DFT results

## Y$_{2}$PdIn in P4/mmm
r²SCAN results
small-sphere absorption in water over the 400–700 nm range: 20 μm²/μm³
small-sphere absorption in water over the 700–1350 nm range: 9.6 μm²/μm³

## Mg6RhZn in I4/mmm
r²SCAN results
small-sphere absorption in water over the 400–700 nm range: 12 μm²/μm³
small-sphere absorption in water over the 700–1350 nm range: 3.7 μm²/μm³

## Mg$_{2}$Ir$_{2}$Si in Immm
r²SCAN results
small-sphere absorption in water over the 400–700 nm range: 19 μm²/μm³
small-sphere absorption in water over the 700–1350 nm range: 10 μm²/μm³

## ordered Ba$_{0.5}$Ca$_{0.5}$In$_{0.5}$Ga$_{0.5}$ in F$\bar{4}$3m
r²SCAN results
small-sphere absorption in water over the 400–700 nm range: 28 μm²/μm³
small-sphere absorption in water over the 700–1350 nm range: 6.5 μm²/μm³

## YAu$_{3}$ in Pmmn
r²SCAN results
small-sphere absorption in water over the 400–700 nm range: 26 μm²/μm³
small-sphere absorption in water over the 700–1350 nm range: 4.7 μm²/μm³

## Fe$_{6}$Ge$_{2}$C in P4/mmm
r²SCAN results
small-sphere absorption in water over the 400–700 nm range: 13 μm²/μm³
small-sphere absorption in water over the 700–1350 nm range: 4.3 μm²/μm³

## La$_{4}$AuIn$_{12}$ in Im$\bar{3}$m
r²SCAN results
small-sphere absorption in water over the 400–700 nm range: 17 μm²/μm³
small-sphere absorption in water over the 700–1350 nm range: 3.1 μm²/μm³